Within r2SCAN+U, CaMnRuO6 [P312] is found to have a minimum Mn–O interatomic distance of 1.88 angstrom, a minimum Ru–O interatomic distance of 1.91 angstrom and a minimum Ca–O interatomic distance of 2.37 angstrom.
Na2Sr3CeO6 [C2/m] was studied in r2SCAN, where its minimum Ce–O interatomic distance equals 2.29 angstrom, its minimum Sr–O interatomic distance equals 2.46 angstrom and its minimum Na–O interatomic distance equals 2.55 angstrom.
Y3GaC [Pm-3m] was studied in r2SCAN, where its minimum Y–C interatomic distance equals 2.43 angstrom and its minimum Y–Ga interatomic distance equals 3.43 angstrom.
Sc5GeSe5 [C2/m] was studied in r2SCAN, where its minimum Sc–Se interatomic distance equals 2.66 angstrom and its minimum Sc–Ge interatomic distance equals 2.67 angstrom.
AgBiSnSe4 [Imma] was studied in r2SCAN+rVV10, where its minimum Ag–Se interatomic distance equals 2.62 angstrom, its minimum Sn–Se interatomic distance equals 2.68 angstrom and its minimum Bi–Se interatomic distance equals 2.91 angstrom.
Ti5Al2 [C2/m] was studied in r2SCAN, where its shortest Ti–Ti bond length equals 2.79 angstrom and its minimum Ti–Al interatomic distance equals 2.82 angstrom.
Within r2SCAN, SrPa2PuO8 [I-4m2] is found to have a minimum Pa–O interatomic distance of 2.30 angstrom, a minimum Pu–O interatomic distance of 2.35 angstrom and a minimum Sr–O interatomic distance of 2.47 angstrom.
Sr6Nb2O11 [P1] was studied in r2SCAN, where its minimum Nb–O interatomic distance equals 1.87 angstrom and its minimum Sr–O interatomic distance equals 2.40 angstrom.
BaLa4Ti4O15 [P3c1] was studied in r2SCAN, where its minimum Ti–O interatomic distance equals 1.83 angstrom, its minimum La–O interatomic distance equals 2.44 angstrom and its minimum Ba–O interatomic distance equals 2.68 angstrom.
Within r2SCAN, Ag3ZnGa6 [P-3m1] is found to have a minimum Zn–Ga interatomic distance of 2.68 angstrom, a shortest Ga–Ga bond length of 2.76 angstrom and a minimum Ag–Ga interatomic distance of 2.77 angstrom.
Within r2SCAN, Ca3Ni4In2 [C2/m] is found to have a shortest Ni–Ni bond length of 2.44 angstrom, a minimum Ni–In interatomic distance of 2.54 angstrom and a minimum Ca–Ni interatomic distance of 2.81 angstrom.
Within r2SCAN, Hf3ZnO [Cmcm] is found to have a minimum Hf–O interatomic distance of 2.25 angstrom and a minimum Hf–Zn interatomic distance of 2.75 angstrom.
Within r2SCAN+rVV10, Cs4Hg2ZnBi2 [C2/m] is found to have a minimum Zn–Bi interatomic distance of 2.54 angstrom, a minimum Hg–Bi interatomic distance of 3.31 angstrom and a minimum Cs–Zn interatomic distance of 3.51 angstrom.
PbSnTe2 [P4/mmm] was studied in r2SCAN+rVV10, where its minimum Pb–Te interatomic distance equals 3.21 angstrom and its minimum Sn–Te interatomic distance equals 3.21 angstrom.
Within r2SCAN, ScPaGeO6 [P-31c] is found to have a minimum Ge–O interatomic distance of 1.90 angstrom, a minimum Sc–O interatomic distance of 2.09 angstrom and a minimum Pa–O interatomic distance of 2.20 angstrom.
MgIr4 [I4/m] was studied in r2SCAN, where its shortest Ir–Ir bond length equals 2.66 angstrom and its minimum Mg–Ir interatomic distance equals 2.70 angstrom.
MgRh2PdB [P4/mmm] was studied in r2SCAN, where its minimum Rh–B interatomic distance equals 2.04 angstrom, its minimum Pd–B interatomic distance equals 2.06 angstrom and its minimum Mg–Pd interatomic distance equals 2.89 angstrom.
YBi12O20 [I23] was studied in r2SCAN, where its minimum Bi–O interatomic distance equals 2.06 angstrom and its minimum Y–O interatomic distance equals 2.18 angstrom.
Mg6AuIn [P4/mmm] was studied in r2SCAN, where its minimum Mg–Au interatomic distance equals 2.96 angstrom, its shortest Mg–Mg bond length equals 2.96 angstrom and its minimum Mg–In interatomic distance equals 3.11 angstrom.
Within r2SCAN, RaGa2Sb2O7 [R32] is found to have a minimum Ga–O interatomic distance of 1.79 angstrom, a minimum Sb–O interatomic distance of 1.96 angstrom and a minimum Ra–O interatomic distance of 2.86 angstrom.
Within r2SCAN, Ni3Pd2Ga8 [Cmmm] is found to have a minimum Ni–Ga interatomic distance of 2.45 angstrom and a minimum Pd–Ga interatomic distance of 2.51 angstrom.
Within r2SCAN+rVV10, CuTa2F12 [P-1] is found to have a minimum Ta–F interatomic distance of 1.84 angstrom and a minimum Cu–F interatomic distance of 1.91 angstrom.
ZrPt5Zn4 [P4/mmm] was studied in r2SCAN, where its minimum Pt–Zn interatomic distance equals 2.63 angstrom and its minimum Zr–Pt interatomic distance equals 2.89 angstrom.
Within r2SCAN+rVV10, RbAg2Cl3 [Immm] is found to have a minimum Ag–Cl interatomic distance of 2.57 angstrom and a minimum Rb–Cl interatomic distance of 3.33 angstrom.